Simulation summary

* orthorhombic SrCuSi2 [Pnma]: r2SCAN ρλ figure of merit along the worst transport axis 50.9 ×10⁻¹⁶ Ω m²
* tetragonal Zr5SnSb2 [I4/mcm]: r2SCAN ρλ figure of merit along the worst transport axis 33.4 ×10⁻¹⁶ Ω m²
* orthorhombic Cu2SbAs [Amm2]: r2SCAN ρλ figure of merit along the worst transport axis 40.5 ×10⁻¹⁶ Ω m²
* orthorhombic Mg3Ir2P2 [Cmcm]: r2SCAN ρλ figure of merit along the worst transport axis 66.7 ×10⁻¹⁶ Ω m²
* monoclinic CaPt3Si2 [C2/m]: r2SCAN ρλ figure of merit along the worst transport axis 37.7 ×10⁻¹⁶ Ω m²
* orthorhombic Nb12PtIn3 [Pmmm]: r2SCAN ρλ figure of merit along the worst transport axis 23.1 ×10⁻¹⁶ Ω m²
* monoclinic La2Rh3Cu7 [P2/m]: r2SCAN ρλ figure of merit along the worst transport axis 32.1 ×10⁻¹⁶ Ω m²
* tetragonal MnPd5Zn2 [I4/mmm]: r2SCAN ρλ figure of merit along the worst transport axis 32.6 ×10⁻¹⁶ Ω m²
* tetragonal Zr2FeAg [P4/mmm]: r2SCAN ρλ figure of merit along the worst transport axis 16.3 ×10⁻¹⁶ Ω m²
* tetragonal CuAlAsO [P4/nmm]: r2SCAN ρλ figure of merit along the worst transport axis 251 ×10⁻¹⁶ Ω m²
* monoclinic BaIn3Sn2 [C2/m]: r2SCAN ρλ figure of merit along the worst transport axis 51.4 ×10⁻¹⁶ Ω m²
* orthorhombic Ca3Cd2In [Cmmm]: r2SCAN ρλ figure of merit along the worst transport axis 13.3 ×10⁻¹⁶ Ω m²
* orthorhombic Ca2Cu5Zn5 [Pmmm]: r2SCAN ρλ figure of merit along the worst transport axis 14.1 ×10⁻¹⁶ Ω m²
* monoclinic CoIr [C2/m]: r2SCAN ρλ figure of merit along the worst transport axis 10.4 ×10⁻¹⁶ Ω m², spin polarization P of the electric current 0.0 %
* orthorhombic MgAg7Zn5 [Imm2]: r2SCAN ρλ figure of merit along the worst transport axis 12.8 ×10⁻¹⁶ Ω m²
* BaAg4As3 [P4/mmm]: r2SCAN ρλ figure of merit along the worst transport axis 28.3 ×10⁻¹⁶ Ω m²